DFT results

Calculations on Sr2Zn3 (space group Immm, #71) with r2SCAN yield a volume of the unit cell (20 atoms) of 577.0 Å³.